At the r2SCAN level, IrOs₂ in Cmcm shows a unit cell volume of 168.8 Å³ and a number of atoms in the cell of 12.

At the r2SCAN level, Zn₃Co in I4/mmm shows a unit cell volume of 101.7 Å³ and a number of atoms in the cell of 8.

According to revPBE+D3, BaYb2CuO5 in Pnma has a unit cell volume of 481.7 Å³, a number of formula units Z of 4 and a volume per atom of 13.38 Å³.

According to r2SCAN, Ag₂Ba₆N in P2₁/c has a unit cell volume of 735.5 Å³, a number of formula units Z of 2 and a volume per atom of 40.86 Å³.